Simulation summary

compound	symmetry	system	method	result
CuS₂Y	P2/m, #10	-	r2SCAN	second-order elastic constant C46 9.0 GPa
FeTe2O5Br	P21/c	-	revTPSS	net magnetic moment μ 0.0 μ_B/atom
In₃IrSr	P2₁/m, #11	-	r2SCAN	plasma energy 3.87 eV; rms electron group velocity at EF 5.67 ×10⁵ m/s; figure of merit ρ0λ 19.8 ×10⁻¹⁶ Ω m²; min. plasma freq. 2.92 eV; maximum plasma frequency 4.67 eV; ρλ product along the best axis 14.2 ×10⁻¹⁶ Ω m²
CrB-type SiY	-	-	LDA	lowest ω_opt(Γ) (< 0 if imaginary) 153.2 cm⁻¹
Nb2MoRh	P4/mmm	(001) surface, ending in Rh over Nb	r2SCAN	work function Φ 4.3 eV
NiPd	Pm3̄m, #221	-	r2SCAN	D_calc 10.60 g/cc; mean nearest-neighbour (NN) spacing 2.562 Å; lattice parameter along the a axis 2.958 Å; ⟨d⟩ from the Pd site to its 8 NNs 2.562 Å
Al₅Ir₂(101̄1) surface	P6₃/mmc, #194	terminated by a half layer of Al, with Al and 2 Ir beneath	r2SCAN	displacement of surface aluminum atoms away from the middle of the slab -0.07 Å
H₄O₂SSeSi₂	Pc, #7	pressurized to 3 GPa	MS-PBEl	calculated Eg (direct) 3.789 eV